r2SCAN+SOC predicts that Cl4HIr (C2/c) has a SOC-induced valence-band spin splitting of 0.00 meV, a linear spin-splitting coefficient for holes of 0.00 eV Å, a SOC-induced conduction-band spin splitting of 0.00 meV and a conduction band spin splitting parameter αc of 0.00 eV Å.
r2SCAN+SOC predicts that CdF7RbZr (Cmcm) has a SOC-induced valence-band spin splitting of 0.00 meV, a linear spin-splitting coefficient for holes of 0.00 eV Å, a SOC-induced conduction-band spin splitting of 0.00 meV and a conduction band spin splitting parameter αc of 0.00 eV Å.
r2SCAN+SOC gives CaIn2O6Pb (R3) a SOC-induced valence-band spin splitting of 5 meV, a SOC-induced conduction-band spin splitting of 0.00 meV and a conduction band spin splitting parameter αc of 0.09 eV Å.
r2SCAN+SOC predicts that C3H4LiN7O (P-1) has a SOC-induced valence-band spin splitting of 0.00 meV, a linear spin-splitting coefficient for holes of 0.00 eV Å, a SOC-induced conduction-band spin splitting of 0.00 meV and a conduction band spin splitting parameter αc of 0.00 eV Å.
r2SCAN+SOC predicts that Hg3Se4Tl2 (C2/c) has a SOC-induced valence-band spin splitting of 0.00 meV, a linear spin-splitting coefficient for holes of 0.00 eV Å, a SOC-induced conduction-band spin splitting of 0.00 meV and a conduction band spin splitting parameter αc of 0.00 eV Å.
r2SCAN+SOC predicts that C10H14N2O6S2 (P21/c) has a SOC-induced valence-band spin splitting of 0.00 meV, a linear spin-splitting coefficient for holes of 0.00 eV Å, a SOC-induced conduction-band spin splitting of 0.00 meV and a conduction band spin splitting parameter αc of 0.00 eV Å.
r2SCAN+SOC predicts that Ca2CdCl6 (C2/m) has a SOC-induced valence-band spin splitting of 0.00 meV, a linear spin-splitting coefficient for holes of 0.00 eV Å, a SOC-induced conduction-band spin splitting of 0.00 meV and a conduction band spin splitting parameter αc of 0.00 eV Å.
r2SCAN+SOC gives Cs2GaLi3S4 (Ibam) a SOC-induced valence-band spin splitting of 0.00 meV, a linear spin-splitting coefficient for holes of 0.00 eV Å, a SOC-induced conduction-band spin splitting of 0.00 meV and a conduction band spin splitting parameter αc of 0.00 eV Å.
r2SCAN+SOC predicts that AtBrCd (P21/m) has a SOC-induced valence-band spin splitting of 0.00 meV, a linear spin-splitting coefficient for holes of 0.00 eV Å, a SOC-induced conduction-band spin splitting of 0.00 meV and a conduction band spin splitting parameter αc of 0.00 eV Å.
r2SCAN+SOC gives C5H8N2O5 (P-1) a SOC-induced valence-band spin splitting of 0.00 meV, a linear spin-splitting coefficient for holes of 0.00 eV Å, a SOC-induced conduction-band spin splitting of 0.00 meV and a conduction band spin splitting parameter αc of 0.00 eV Å.
r2SCAN+SOC predicts that Ag2Br6InTl (R3) has a SOC-induced valence-band spin splitting of 12 meV, a linear spin-splitting coefficient for holes of 0.12 eV Å and a SOC-induced conduction-band spin splitting of 0.00 meV.
r2SCAN+SOC predicts that Ni2In-type CaF2 has a SOC-induced valence-band spin splitting of 0.00 meV, a linear spin-splitting coefficient for holes of 0.00 eV Å, a SOC-induced conduction-band spin splitting of 0.00 meV and a conduction band spin splitting parameter αc of 0.00 eV Å.
r2SCAN+SOC gives O3Sb2 (C2/m) a SOC-induced valence-band spin splitting of 0.00 meV, a linear spin-splitting coefficient for holes of 0.00 eV Å, a SOC-induced conduction-band spin splitting of 0.00 meV and a conduction band spin splitting parameter αc of 0.00 eV Å.
r2SCAN+SOC predicts that C11H18Cl2N4OPdS (P-1) has a SOC-induced valence-band spin splitting of 0.00 meV, a linear spin-splitting coefficient for holes of 0.00 eV Å, a SOC-induced conduction-band spin splitting of 0.00 meV and a conduction band spin splitting parameter αc of 0.00 eV Å.
r2SCAN+SOC predicts that Au2S4SiSr (I222) has a SOC-induced valence-band spin splitting of 12 meV, a linear spin-splitting coefficient for holes of 0.24 eV Å, a SOC-induced conduction-band spin splitting of 8 meV and a conduction band spin splitting parameter αc of 0.24 eV Å.
r2SCAN+SOC gives F8Hg2RbTl (P2/m) a SOC-induced valence-band spin splitting of 0.00 meV, a linear spin-splitting coefficient for holes of 0.00 eV Å, a SOC-induced conduction-band spin splitting of 0.00 meV and a conduction band spin splitting parameter αc of 0.00 eV Å.
r2SCAN+SOC gives F6SrTi (R-3) a SOC-induced valence-band spin splitting of 0.00 meV, a linear spin-splitting coefficient for holes of 0.00 eV Å, a SOC-induced conduction-band spin splitting of 0.00 meV and a conduction band spin splitting parameter αc of 0.00 eV Å.
r2SCAN+SOC predicts that KNaTeO3 (P-3) has a SOC-induced valence-band spin splitting of 0.00 meV, a linear spin-splitting coefficient for holes of 0.00 eV Å, a SOC-induced conduction-band spin splitting of 0.00 meV and a conduction band spin splitting parameter αc of 0.00 eV Å.
r2SCAN+SOC predicts that Ca2LaAgSe4 (P2/m) has a SOC-induced valence-band spin splitting of 0.00 meV, a linear spin-splitting coefficient for holes of 0.00 eV Å, a SOC-induced conduction-band spin splitting of 0.00 meV and a conduction band spin splitting parameter αc of 0.00 eV Å.
r2SCAN+SOC gives Rb2AgInCl6 double perovskite (Fm-3m) a SOC-induced valence-band spin splitting of 0.00 meV, a linear spin-splitting coefficient for holes of 0.00 eV Å, a SOC-induced conduction-band spin splitting of 0.00 meV and a conduction band spin splitting parameter αc of 0.00 eV Å.
r2SCAN+SOC predicts that C15H12N2O4 (P-1) has a SOC-induced valence-band spin splitting of 0.00 meV, a linear spin-splitting coefficient for holes of 0.00 eV Å, a SOC-induced conduction-band spin splitting of 0.00 meV and a conduction band spin splitting parameter αc of 0.00 eV Å.
r2SCAN+SOC predicts that N3SrTc (C2/c) has a SOC-induced valence-band spin splitting of 0.00 meV, a linear spin-splitting coefficient for holes of 0.00 eV Å, a SOC-induced conduction-band spin splitting of 0.00 meV and a conduction band spin splitting parameter αc of 0.00 eV Å.
r2SCAN+SOC gives Br2Ca7H12 (P-6) a SOC-induced valence-band spin splitting of 8 meV and a SOC-induced conduction-band spin splitting of 4 meV.
r2SCAN+SOC predicts that Ba2GaS5Y (Cmc21) has a SOC-induced valence-band spin splitting of 0.00 meV and a SOC-induced conduction-band spin splitting of 0.00 meV.
r2SCAN+SOC gives F4Zr (C2/c) a SOC-induced valence-band spin splitting of 0.00 meV, a linear spin-splitting coefficient for holes of 0.00 eV Å, a SOC-induced conduction-band spin splitting of 0.00 meV and a conduction band spin splitting parameter αc of 0.00 eV Å.
r2SCAN+SOC gives GaMg2N4Ta (Pmn21) a SOC-induced valence-band spin splitting of 2 meV and a SOC-induced conduction-band spin splitting of 63 meV.
r2SCAN+SOC gives Ruddlesden-Popper CdCl4Rb2 a SOC-induced valence-band spin splitting of 0.00 meV, a linear spin-splitting coefficient for holes of 0.00 eV Å, a SOC-induced conduction-band spin splitting of 0.00 meV and a conduction band spin splitting parameter αc of 0.00 eV Å.
r2SCAN+SOC gives PdSO4 (P42/m) a SOC-induced valence-band spin splitting of 0.00 meV, a linear spin-splitting coefficient for holes of 0.00 eV Å, a SOC-induced conduction-band spin splitting of 0.00 meV and a conduction band spin splitting parameter αc of 0.00 eV Å.
r2SCAN+SOC gives Sr3ZrF10 (Cmcm) a SOC-induced valence-band spin splitting of 0.00 meV, a linear spin-splitting coefficient for holes of 0.00 eV Å, a SOC-induced conduction-band spin splitting of 0.00 meV and a conduction band spin splitting parameter αc of 0.00 eV Å.
r2SCAN+SOC gives Se3Si2Te (Cm) a SOC-induced valence-band spin splitting of 1 meV and a SOC-induced conduction-band spin splitting of 1 meV.
r2SCAN+SOC predicts that Cl3FRb4 (Cmmm) has a SOC-induced valence-band spin splitting of 0.00 meV, a linear spin-splitting coefficient for holes of 0.00 eV Å, a SOC-induced conduction-band spin splitting of 0.00 meV and a conduction band spin splitting parameter αc of 0.00 eV Å.
r2SCAN+SOC gives C6H10F6N2Si (P2/c) a SOC-induced valence-band spin splitting of 0.00 meV, a linear spin-splitting coefficient for holes of 0.00 eV Å, a SOC-induced conduction-band spin splitting of 0.00 meV and a conduction band spin splitting parameter αc of 0.00 eV Å.